Simulation summary

With TM, we obtain for Hf2RhAu3 (space group P4mm) (-1% uniaxial strain parallel to [110]) a density of states within about 0.2 eV of the Fermi level of 0.482 states/eV per atom, an energy relative to the unstrained cell of 1.657 meV/atom and a uniaxial stress, positive in tension of -2.891 GPa.
Calculations on amorphous B53N26Si21 at 2.115 g/cm³ with r²SCAN+rVV10 (remark: a learned potential made the glass) yield a harmonic heat capacity (100 K) of 0.234 J/(g K), a harmonic heat capacity (150 K) of 0.424 J/(g K), a harmonic heat capacity (200 K) of 0.603 J/(g K), a harmonic heat capacity (250 K) of 0.760 J/(g K), a harmonic heat capacity (300 K) of 0.894 J/(g K) and a harmonic heat capacity (400 K) of 1.10 J/(g K).
Calculations on Ta3Cu (space group Pm-3n) with r²SCAN yield a density of 15.16 g/cm³, a mean distance to the nearest neighbour of 2.627 Å, a lattice constant a of 5.103 Å and a mean distance from the Cu site to its 12 nearest neighbours of 2.853 Å.
With GW (G₀W₀@HSE06), we obtain for TaMo2O6 (space group P42nm) a calculated least direct gap of 1.31 eV, a calculated band gap with spin-orbit coupling of 1.11 eV, a quasiparticle weight at valence top of 0.74 and a quasiparticle weight at conduction bottom of 0.74.
With r²SCAN, we obtain for Hg4SSe3 (space group Cm) (lattice parameters set to Cd4SSe3 values) (remark: without LO-TO splitting) a top optical phonon of 245 cm⁻¹.
Calculations on BaPr2CuO5 (space group P4/mbm) with r²SCAN yield an electron mass (in the ab plane) of 10 m_e and an electron mass (along c) of 7.3 m_e.
Calculations on Ir2Si3Te3 (space group R-3) with a learned potential, quasi-harmonic to first order, on a structure that the potential relaxed and DFT didn't yield a mean linear thermal expansion at 300 K by a learned potential of 6.4 10⁻⁶/K, a mean linear thermal expansion from 300 to 1000 K by a learned potential of 6.9 10⁻⁶/K, a mean Grüneisen parameter at 300 K by a learned potential of 1.35, a thermal pressure coefficient at 300 K by a learned potential of 2.37 MPa/K, a thermal expansion along a at 300 K by a learned potential of 6.3 10⁻⁶/K and a thermal expansion along b at 300 K by a learned potential of 6.3 10⁻⁶/K.
With HSE, we obtain for CuIn2Bi (space group R3m) (+2.4% equibiaxial strain in (0001), other strain components zero) a calculated band gap of 0.00 eV.